Simulation summary

compound, symmetry, method, remark, stiffness matrix element C44 [GPa], stiffness matrix element C55 [GPa], stiffness matrix element C66 [GPa], stiffness matrix element C15 [GPa], stiffness matrix element C25 [GPa], stiffness matrix element C35 [GPa]
C18H10Cd2N4O12, "C2/m, No. 12", r2SCAN+rVV10, elastically unstable, -2.2, 12.3, 1.9, -1.3, -4.2, -0.9